| crystal | space group | functional | result |
|---|---|---|---|
| Hg2ScAu | Fm-3m, No. 225 | r2SCAN | conventional cell volume 319.1 Å³; number of formula units Z 4 |
| Ge9Si2C5 | Pm, No. 6 | PET-MAD-S 1.6 (machine-learned potential) | unit cell volume 263.1 Å³; number of formula units Z 1; volume per atom 16.44 Å³ |
| antifluorite rubidium sulfide | - | PBEsol | conventional cell volume (Z = 4) 452.7 Å³ |
| NiYAs | P-6m2, No. 187 | r2SCAN | cell volume V 54.72 Å³; number of atoms in the cell 3; volume per atom 18.24 Å³ |
| ZrNb2N | P4/nmm | r2SCAN+SOC | unit-cell volume 123.0 Å³; number of atoms in the cell 8 |
| CuIrTi2Hf2 | P4/mmm, No. 123 | r2SCAN+SOC | cell volume (6 atoms) 101.2 Å³ |
| Au2Lu | I4/mmm, No. 139 | r2SCAN+rVV10 | cell volume V (6 atoms) 116.7 Å³ |
| Sr3MgO4 | P4/mmm | PBEsol | unit cell volume (8 atoms) 122.8 Å³; volume per atom 15.35 Å³ |